DFT results

We ran HSE on the Tm<sub>i</sub> defect in TmAgSe<sub>2</sub> (P2<sub>1</sub>2<sub>1</sub>2<sub>1</sub>, no. 19) (remark: From another starting structure this defect rearranged the whole cell, so a lower form exists, its energies are upper limits, and its levels may be wrong; 4f levels left out) and found that its transition level above valence band (+3/+2) is 1.53 eV, its transition level below conduction band (+3/+2) is 0.52 eV, its transition level above valence band (+2/+1) is 1.75 eV, its transition level below conduction band (+2/+1) is 0.30 eV, its transition level above valence band (+1/0) is 1.96 eV and its transition level below conduction band (+1/0) is 0.09 eV.